[r2SCAN+rVV10] YbLuCuSe3 (Cmcm): magnetic moment = 0.00 μB per formula unit
[r²SCAN] Sb3O4Cl (P2/c): total magnetic moment per formula unit = 0.00 μB
[GGA-PBEsol] Fe2PdNi5 (Pbam) (remark: another spin order may be lower): magnetic moment per formula unit = 9.41 μB
[r²SCAN] Sc6TcBi2 (P-62m): magnetic moment = 0.00 μB/formula unit
[r²SCAN] NbCr2Se6 (C2/m): total magnetic moment = 5.27 μB/formula unit
[r2SCAN+U] V3O2(BO3) (P21212): magnetic moment per formula unit = 0.00 μB
[PBE+U] Na2LiFeF6 (P-3m1) (remark: another spin order may be lower): total spin moment = 5.0 μB/formula unit
[HSE06+D3] AgIn3As2Te2 (P-4m2): magnetic moment = 0.00 μB per formula unit
[r²SCAN] Pb3Yb4O12 (P-1): magnetic moment = 0.00 μB/formula unit
[r2SCAN+U] Ra3Fe2O6 (I4/mmm): total magnetic moment = 0.00 μB/formula unit
[r²SCAN] IrCuO4 (Cmmm) (remark: other calculations of this phase find no net moment): total magnetic moment = 1.39 μB per formula unit
[r²SCAN] Fe3Rh2 (R-3m): net moment = 11.27 μB/formula unit
[r2SCAN+rVV10] MgIrBi (F-43m): net moment per formula unit = 0.00 μB
[r²SCAN] CuZnP (Pnma): total magnetic moment = 0.00 μB per formula unit
[r2SCAN+rVV10] Fr4RbBr4 (I4/m): magnetic moment = 0.84 μB/formula unit
[GGA-PBE] Ca3CrN4 (Pmn21): total magnetic moment per formula unit = 0.00 μB